Simulation summary

amorphous SiNO (atomic ratio Si:N:O = 40:40:20), F-on-O substitution (FO) | HSE06 (remark: this method missed its lab check in oxides; a learned potential made the glass; only 3 of 6 sites gave a value) | standard deviation over sites of the vertical level above valence band (charge 0 to -1): 0.38 eV